Formula & Space group & System & Functional & Remark & Result \\
\hline
BaEu4Y4 & I4/mmm & - & GGA-PBEsol & - & formation energy from the elements 0.10 eV/atom \\
Ta2Nb4As3N3 & Cm & - & r2SCAN meta-GGA & - & density of electronic states g(E) within roughly 0.4 eV on either side of the Fermi level 0.224 states/eV per atom \\
zinc-blende SiC & - & substitutional beryllium impurity at the silicon site & HSE06 hybrid DFT & further charges may be stable & emission linewidth at 300 K for hole capture by the -2 charge state 0.40 eV \\
Zr6C3ON2 & C2/m & - & r2SCAN meta-GGA & - & colour parameter L* 72; CIELAB a* (+ red, − green) 14; yellowness (b*) 35; C* value in CIELAB color space 38 \\
CaCoS2 & Pmmn & - & TM & - & density of electronic states g(E) within roughly 0.4 eV on either side of the Fermi level 0.465 states/eV per atom \\
Cs3Y2NpTe6 & C2/m & - & r2SCAN+rVV10 & - & average QTAIM atomic volume of Cs 40.1 Å3; average QTAIM atomic volume of Y 16.8 Å3; average QTAIM atomic volume of Np 24.1 Å3; average QTAIM atomic volume of Te 49.6 Å3 \\
Al3BC & P63/mmc & - & r2SCAN meta-GGA & - & ab-plane effective electron mass 0.23 m0; me*[001] 0.46 m0 \\
Sr3Zn3In & Cmcm & - & r2SCAN meta-GGA & - & ħω_p 2.71 eV; square root of the mean-square Fermi velocity 4.27 ×10⁵ m/s; ρ0λ product 30.7 ×10⁻¹⁶ Ω m²; lowest Drude plasma frequency 1.82 eV; ωp,max 3.22 eV; best-axis ρλ 21.8 ×10⁻¹⁶ Ω m² \\
LiNpF4 & C2/c & - & r2SCAN+U & - & first-neighbor distance r(Li–F) 1.89 Å; first-neighbor distance r(Np–F) 2.38 Å \\
TlBi3F10 & Fm-3m & - & r2SCAN meta-GGA & - & conduction-band density-of-states effective mass 3.2 m0; CB effective density of states at 300 K 1.4e+20 cm⁻³; energy offset of the second conduction band from the first 0.00 eV; mh 1.8 m0; m*_DOS,h 2.8 m0; 300 K effective density of valence-band states NV 1.2e+20 cm⁻³ \\
La6NiAu2N & P2_1/c & - & r2SCAN meta-GGA & - & La 5d partial density of states at the Fermi level per eV per La atom 0.96; La 4f partial density of states at the Fermi level per eV per La atom 0.083; Ni 3d partial density of states at the Fermi level per eV per Ni atom 0.24; Au 5d partial density of states at the Fermi level per eV per Au atom 0.061; N 2p partial density of states at the Fermi level per eV per N atom 0.085 \\
WS2 & P-6m2 & - & HSE06 + SOC & - & intrinsic a-axis conductivity per unit relaxation time (σa/τ) at T = 900 K 0.00055 ×10¹⁸ per Ω m s \\
amorphous Ti23Ta22Te55 oxide & - & - & r2SCAN+rVV10 & a learned potential made the glass & average Born effective charge of O -2.40 e; average Born effective charge of Ta 6.59 e; average Born effective charge of Te 4.47 e; average Born effective charge of Ti 5.05 e \\
MgMnGe & P4/nmm & - & r2SCAN meta-GGA & - & mass per unit volume 4.80 g/cm³; formation energy with respect to competing phases -36 meV/atom; cohesive energy per atom 3.24 eV/atom; electronic DOS g(EF) 0.29 per eV per atom \\
ScNiRh & Imma & - & r2SCAN meta-GGA & - & average QTAIM atomic volume of Sc 10.8 Å3; average QTAIM atomic volume of Ni 14.0 Å3; average QTAIM atomic volume of Rh 19.5 Å3 \\
Nb2CoGe & P2_1/m & - & r2SCAN meta-GGA & - & average QTAIM atomic volume of Nb 14.8 Å3; average QTAIM atomic volume of Co 14.9 Å3; average QTAIM atomic volume of Ge 17.9 Å3 \\
beta-Zn2V2O7 & - & - & r2SCAN meta-GGA & has imaginary modes; without LO-TO splitting & maximum zone-center phonon frequency (no LO-TO splitting) 923 cm-1 \\
BaLa3Cu20Au4 & Pm & - & GGA-PBEsol & - & formation energy from the elements -0.18 eV/atom \\
PdPtAuIn & Pmmm & - & r2SCAN meta-GGA & - & Pd-site Vzz -6.81 ×10²¹ V/m²; EFG asymmetry (Pd) 0.36; modulus of the palladium nuclear quadrupole coupling e²Qq/h 109 MHz; highest NQR transition frequency for Pd 31.8 MHz; In-site Vzz 3.62 ×10²¹ V/m²; EFG asymmetry (In) 0.74 \\
MgCuZn & Imma & - & r2SCAN meta-GGA & - & average QTAIM charge of Mg 1.55 e; average QTAIM charge of Cu -0.90 e; average QTAIM charge of Zn -0.65 e \\
MgCd3S4 & P-4m2 & neutral S vacancy, S-rich & r2SCAN meta-GGA & - & defect formation energy 3.01 eV \\
In2AlN3 & Cmc2_1 & - & r2SCAN meta-GGA & - & average QTAIM charge of In 1.55 e; average QTAIM charge of Al 2.48 e; average QTAIM charge of N -1.86 e \\
NdVSbO & P4/nmm & - & r2SCAN meta-GGA & 4f moments left out & largest site-resolved magnetic moment 1.89 Bohr magnetons; μ0M 0.00 T; E(lowest non-FM order) − E(FM) -114.7 meV per magnetic atom \\
BaCu2Te2Se6 & P-1 & - & r2SCAN+rVV10 & - & Ba-site Vzz 7.01 ×10²¹ V/m²; EFG asymmetry (Ba) 0.82; modulus of the barium nuclear quadrupole coupling e²Qq/h 40.0 MHz; highest NQR transition frequency for Ba 22.1 MHz; Cu-site Vzz -4.47 ×10²¹ V/m²; EFG asymmetry (Cu) 0.30 \\
Re3Tc & P6_3/mmc & - & r2SCAN meta-GGA & - & real relative permittivity (n² − k²) at 633 nm 2.2; ε2 at 633 nm 26 \\
alpha-Si3N4 & P31c & substitutional boron impurity at the nitrogen site, site 2a at 0 0 0.29 & DD-RSH-CAM & - & zero-phonon energy for hole capture at a centre of charge -1 4.70 eV; relaxation energy E_rel (hole capture, initial charge -1) 1.30 eV; mean phonon energy ħω for hole capture at q = -1 69 meV; Huang–Rhys factor (lower bound) for hole capture in the -1 charge state 18.8; classical barrier for nonradiative hole capture in charge state -1 2.22 eV; vertical emission energy for radiative hole capture by the -1 state 3.40 eV \\
KMoF7 & R3 & gap: G0W0 & G0W0 from r2SCAN & - & calculated minimum direct G0W0 band gap without excitonic effects 7.09 eV \\
orthorhombic YInO3 & - & (121) slab, outermost layer O, subsurface 2 O & r2SCAN meta-GGA & - & outward shift δz of outer O atoms with respect to mid-slab -0.06 Å \\
Pnma GeS(100) on C2/c CaAl4O7(100) & - & - & r2SCAN+rVV10 & - & W_sep 0.502 J m⁻²; shortest distance across the interface 1.88 Å; interface dipole Δ 1.52 eV \\
Ba2RhTaO6 & P63/mmc & - & r2SCAN meta-GGA & - & compression modulus 156 GPa \\
BaAl2SiS6 & P1 & - & HSE06 hybrid DFT & - & high-frequency relative permittivity 4.56; refractive index n 2.14; optical anisotropy Δn 0.051; below-bandgap Fresnel reflectance 0.131; αe 30.0 Å³ per formula unit \\
Sc3GaTe6 & Cmc2_1 & - & r2SCAN+rVV10 shifted to the HSE06 gap & - & calculated optical absorption onset relative to Eg 0.38 eV; lowest photon energy with direct absorption coefficient α_dir ≥ 10 μm⁻¹ 2.11 eV; α_dir(589 nm) 9.9 per μm; ideal solar cell efficiency for a 0.5 μm thick absorber with direct absorption only 22.0 % \\